First-principles data

| Crystal | Symmetry | System | lab value | Theory | Result |
|---|---|---|---|---|---|
| Li2CdZnSb2 | P-4m2 | - | - | HSE06 | computed band gap E_g 0.9 eV |
| InGa4AlSb6 | Cm | +3% biaxial strain parallel to (001) | - | LDA | volume 30 Å^3/atom |
| Ag3AsO4 | P-43n | - | density 6.657 g/cm³ | r2SCAN | mass per unit volume 6.64 g/cm3; cohesive energy E_c 3.60 eV per atom |
| rock-salt BaTe | Fm-3m | (111) surface | BaTe (cubic, Fm-3m): surface ionisation energy 4.8 eV (298 K, photoelectric threshold), surface electron affinity 1.43 eV (298 K) | HSE06, with the vacuum from r²SCAN+rVV10 | E_vac − E_VBM (HSE06) 2.83 eV; surface electron affinity χ calculated with HSE06 0.52 eV |